AgYSe2 [P-3m1]
functional: r²SCAN
volume of the conventional unit cell: 96.38 Å³
number of atoms in the cell: 4

luberoite (Pt5Se4)
functional: LAK
volume of the conventional unit cell (18 atoms): 356.9 Å³

Pb2Si3 [R-3m]
functional: BEEF-vdW
volume of the conventional unit cell (hexagonal axes, Z = 6): 871.1 Å³
volume per atom: 29.04 Å³

TaVCN [P31m]
functional: PBEsol
volume of the conventional unit cell: 118.8 Å³
number of formula units Z: 3
volume per atom: 9.899 Å³

GaZn3Ca [I4mm]
functional: r²SCAN
volume of the conventional unit cell (Z = 2): 186.6 Å³

SrRh6As4 [P-6m2]
functional: r²SCAN
volume of the conventional unit cell (Z = 1): 174.2 Å³

Sc3As2Te [C2/m]
functional: r²SCAN+SOC
volume of the conventional unit cell (12 atoms): 265.3 Å³

Sn2CoCu2Ag3 [R3m]
functional: MACE-MPA-0 (machine-learned potential)
volume of the conventional unit cell (hexagonal axes): 405.5 Å³
number of formula units Z: 3
volume per atom: 16.90 Å³

FePtCu3 [Cm]
functional: EAM (force field)
volume of the conventional unit cell: 122.1 Å³
number of formula units Z: 2
volume per atom: 12.21 Å³

Ra4SbP3H4 [R3m]
functional: r²SCAN
volume of the conventional unit cell (hexagonal axes): 1042 Å³
number of atoms in the cell: 36
volume per atom: 28.93 Å³

BiSb3 [R3m]
functional: PBEsol
volume of the conventional unit cell (hexagonal axes, Z = 3): 372.8 Å³

Li4CuNBrCl [Imm2]
functional: PBEsol
volume of the conventional unit cell: 257.4 Å³
number of formula units Z: 2

LaPd2Sb [R-3m]
functional: PBEsol
volume of the conventional unit cell (hexagonal axes): 259.8 Å³
number of atoms in the cell: 12
volume per atom: 21.65 Å³

SD-Li2PO2N
functional: r²SCAN
volume of the conventional unit cell: 228.2 Å³
number of formula units Z: 4

Zn2Hg2Se3Te [C2]
functional: PBE0
volume of the conventional unit cell: 438.4 Å³
number of atoms in the cell: 16
volume per atom: 27.40 Å³

NiSrGe3 [I4mm]
functional: N12
volume of the conventional unit cell: 182.9 Å³
number of formula units Z: 2